DFT results

Task: estimate the PET-MAD-S 1.6 (machine-learned potential) result for monoclinic KScS2 (space group C2).
Answer: volume of the unit cell (Z = 4) 563.0 Å³

Q: What does rigid-ion Morse (force field) give for cubic strontium stannate?
A: The volume of the unit cell is 67.32 Å³ and the number of atoms in the cell is 5.

Task: estimate the rev-vdW-DF2 result for SnO (space group Cmce).
Answer: volume of the unit cell (16 atoms) 287.6 Å³

Q: What does MACE-MPA-0 (machine-learned potential) give for tetragonal PbSbO2Br (space group I4mm)?
A: The volume of the unit cell (10 atoms) is 206.7 Å³.

Task: estimate the DFT (PBE) result for spinel ZnIn2O4 (space group Fd-3m).
Answer: volume of the unit cell (Z = 8) 742.3 Å³ and volume per atom 13.25 Å³

Q: What does DFT (r2SCAN) give for triclinic KAlAs2S5 (space group P1)?
A: The volume of the unit cell (9 atoms) is 232.6 Å³.

Task: estimate the DFT (r2SCAN) result for tetragonal Na2HgTe2 (space group I4/mmm).
Answer: volume of the unit cell (Z = 2) 368.0 Å³

Q: What does SevenNet-l3i5 (machine-learned potential) give for rhombohedral SnGe4Se4Te (space group R3m)?
A: The volume of the unit cell (hexagonal axes) is 773.1 Å³ and the number of atoms in the cell is 30.

Q: What does MACE-MPA-0 (machine-learned potential) give for tetragonal HfMnIr2Co2Al2 (space group P-4m2)?
A: The volume of the unit cell is 110.8 Å³, the number of formula units Z is 1 and the volume per atom is 13.85 Å³.

Q: What does DFT (r2SCAN) give for Ba2RhNbO6 (space group P4/mmm)?
A: The volume of the unit cell (10 atoms) is 133.5 Å³.

Task: estimate the DFT (r2SCAN) result for L12 TiPt3.
Answer: volume of the unit cell (Z = 1) 60.27 Å³ and volume per atom 15.07 Å³

Task: estimate the PET-OMat-S (machine-learned potential) result for YRhPdIn (space group F-43m).
Answer: volume of the unit cell (16 atoms) 304.5 Å³ and volume per atom 19.03 Å³

Task: estimate the DFT (r2SCAN) result for InSbSe2 (space group R-3m).
Answer: volume of the unit cell (hexagonal axes) 328.4 Å³ and number of formula units Z 3

Task: estimate the PET-OMat-S (machine-learned potential) result for orthorhombic LaRhSn2 (space group Cmcm).
Answer: volume of the unit cell (Z = 4) 404.7 Å³

Task: estimate the r²SCAN+rVV10 result for cubic BiTe (bismuth monotelluride) (space group Fm-3m).
Answer: volume of the unit cell (Z = 4) 266.0 Å³

Task: estimate the r²SCAN+rVV10 result for Y3SnB (space group Pm-3m).
Answer: volume of the unit cell 125.2 Å³, number of formula units Z 1 and volume per atom 25.05 Å³

Q: What does DFT (PBEsol) give for rhombohedral In2Ga5P6Sb (space group R3m)?
A: The volume of the unit cell (hexagonal axes) is 954.3 Å³ and the number of atoms in the cell is 42.

Q: What does DFT (r2SCAN) give for monoclinic LaSbO4 (lanthanum orthoantimonate) (space group P21/c)?
A: The volume of the unit cell (24 atoms) is 330.2 Å³.

Task: estimate the optB86b-vdW result for rhombohedral AsSe2 (space group R-3m).
Answer: volume of the unit cell (hexagonal axes, Z = 6) 414.8 Å³

Q: What does PET-OMat-S (machine-learned potential) give for monoclinic CdPbHg4Zn2Te8 (space group Cm)?
A: The volume of the unit cell (32 atoms) is 1134 Å³.

Task: estimate the PET-MAD-S 1.6 (machine-learned potential) result for fluorite-type nickel disilicide.
Answer: volume of the unit cell (12 atoms) 154.8 Å³

Task: estimate the hybrid DFT (HSE06) result for monoclinic AgAsO2 (space group P21/m).
Answer: volume of the unit cell (8 atoms) 120.9 Å³

Task: estimate the DFT (LDA) result for tetragonal Mg2AuGaS4 (space group I-42m).
Answer: volume of the unit cell (Z = 2) 337.6 Å³

Task: estimate the r²SCAN+U result for tetragonal ZnMnSi4O10 (space group P4/ncc).
Answer: volume of the unit cell 783.4 Å³, number of atoms in the cell 64 and volume per atom 12.24 Å³

Task: estimate the PBEsol+D3(BJ) result for CdI2-type MgBr2 (space group P-3m1).
Answer: volume of the unit cell 74.49 Å³, number of formula units Z 1 and volume per atom 24.83 Å³

Task: estimate the DFT (PBEsol) result for rhombohedral AuInSn (space group R-3m).
Answer: volume of the unit cell (hexagonal axes, 18 atoms) 432.1 Å³ and volume per atom 24.00 Å³

Task: estimate the DFT (r2SCAN) result for tetragonal KMgSb (space group P4/nmm).
Answer: volume of the unit cell 191.8 Å³ and number of atoms in the cell 6

Q: What does MACE-MPA-0 (machine-learned potential) give for BaAg2SnSe4 (space group P2)?
A: The volume of the unit cell is 454.9 Å³ and the number of atoms in the cell is 16.

Q: What does DFT (r2SCAN) give for monoclinic YCo2Sn2 (space group P21/m)?
A: The volume of the unit cell (Z = 2) is 193.2 Å³.

Q: What does revTPSS give for orthorhombic Cd2SbTaAs4 (space group Pmm2)?
A: The volume of the unit cell (Z = 1) is 225.5 Å³.

Task: estimate the DFT (r2SCAN) result for tetragonal Sr2CoOsO6 (space group I4/m).
Answer: volume of the unit cell 242.3 Å³ and number of formula units Z 2

Task: estimate the r²SCAN+U+rVV10 result for orthorhombic NaV2F7 (space group Imma).
Answer: volume of the unit cell 566.4 Å³ and number of atoms in the cell 40